Calculated properties

EAM (force field) predicts that intermetallic Co3NiCu3 (No. 107) has a unit cell volume of 159.7 Å³, a number of atoms in the cell of 14 and a volume per atom of 11.41 Å³.
HSE06 predicts that V2Ga3 (C2/m) has a unit cell volume of 142.8 Å³ and a number of formula units Z of 2.
r²SCAN+rVV10 predicts that Sc4HfCu (P4/mmm) has a unit cell volume (Z = 1) of 131.0 Å³.
HSE06 predicts that ZnAu2GeTe4 (No. 121) has a unit cell volume (Z = 2) of 482.3 Å³.
rev-vdW-DF2 gives face-centered cubic metallic lead a unit cell volume of 134.4 Å³ and a number of atoms in the cell of 4.
r²SCAN+rVV10 predicts that the rubidium manganese sulfide RbMnS2 (No. 15) has a unit cell volume of 437.8 Å³ and a number of atoms in the cell of 16.
PBE predicts that the lead cadmium telluride PbCdTe2 (No. 166) has a unit cell volume (hexagonal axes) of 380.2 Å³, a number of formula units Z of 3 and a volume per atom of 31.68 Å³.
r2SCAN gives BaCu2Ga2 (I4/mmm) a unit cell volume (10 atoms) of 215.9 Å³.
optB88-vdW gives the cesium rhodium fluoride Cs3RhF6 (No. 12) a unit cell volume (Z = 2) of 424.0 Å³ and a volume per atom of 21.20 Å³.
r²SCAN+D3(BJ)-ATM+SOC gives the lanthanum zinc silicide LaZnSi (No. 109) a unit cell volume (Z = 4) of 266.4 Å³.
r2SCAN predicts that the nickel zinc mercury germanide Ni8Zn5HgGe2 (No. 65) has a unit cell volume of 392.3 Å³ and a number of formula units Z of 2.
r2SCAN gives the sodium silver platinum fluoride NaAgPtF6 (No. 163) a unit cell volume of 264.1 Å³ and a number of formula units Z of 2.
HSE06 gives the cesium rhodium thallium hydride Cs2RhTlH6 (No. 225) a unit cell volume (Z = 4) of 683.6 Å³ and a volume per atom of 17.09 Å³.
r2SCAN gives intermetallic Y2Au5Zn3 (No. 36) a unit cell volume (40 atoms) of 760.4 Å³.
r2SCAN predicts that CdK4AsP (No. 107) has a unit cell volume of 475.0 Å³ and a number of atoms in the cell of 14.
PBEsol gives intermetallic Ta4Cr (No. 166) a unit cell volume (hexagonal axes, Z = 3) of 245.8 Å³ and a volume per atom of 16.38 Å³.
PBEsol predicts that InAlGa10P10As2 (No. 1) has a unit cell volume (Z = 1) of 506.9 Å³.
r²SCAN+U predicts that the strontium titanium tantalum oxide Sr3Ti2TaO9 (No. 164) has a unit cell volume of 186.2 Å³ and a number of atoms in the cell of 15.
HSE06+D3 gives perovskite potassium cobalt trifluoride (No. 221) a unit cell volume (Z = 1) of 66.40 Å³.
optPBE-vdW gives CaPbF4 (P4/mmm) a unit cell volume (6 atoms) of 95.49 Å³.
r²SCAN+rVV10 predicts that C16H16CoN2O4 (No. 2) has a unit cell volume of 695.0 Å³ and a number of formula units Z of 2.
r2SCAN predicts that the yttrium tantalum nitride YTa3N6 (No. 139) has a unit cell volume (Z = 4) of 513.6 Å³.
revPBE predicts that intermetallic TaNbFe4In2 (No. 166) has a unit cell volume (hexagonal axes, 24 atoms) of 354.2 Å³.
PBEsol predicts that the vanadium iron silicide VFe2Si (No. 216) (remark: doubtful) has a unit cell volume (Z = 4) of 181.1 Å³ and a volume per atom of 11.32 Å³.
HSE06 gives weberite Naples yellow (No. 46) a unit cell volume (44 atoms) of 620.4 Å³ and a volume per atom of 14.10 Å³.
r2SCAN gives the strontium titanium rhenium oxide Sr2TiReO6 (No. 124) a unit cell volume of 244.0 Å³ and a number of formula units Z of 2.
r2SCAN gives diantimony tetroxide (No. 5) a unit cell volume of 618.5 Å³, a number of atoms in the cell of 36 and a volume per atom of 17.18 Å³.
r2SCAN predicts that VSi6C6HS2 (No. 156) has a unit cell volume of 378.2 Å³, a number of atoms in the cell of 32 and a volume per atom of 11.82 Å³.
rSCAN predicts that intermetallic Hf2ZrNi (No. 123) has a unit cell volume of 75.53 Å³ and a number of atoms in the cell of 4.
PET-MAD-S 1.6 (machine-learned potential) predicts that the tantalum niobium carbide TaNbC (No. 156) has a unit cell volume (Z = 1) of 41.86 Å³.
PBE predicts that HgCdSeTe (R3m) has a unit cell volume (hexagonal axes) of 319.3 Å³, a number of atoms in the cell of 12 and a volume per atom of 26.61 Å³.
r²SCAN+rVV10 gives Ti6N7 (P-3m1) a unit cell volume (Z = 1) of 122.7 Å³.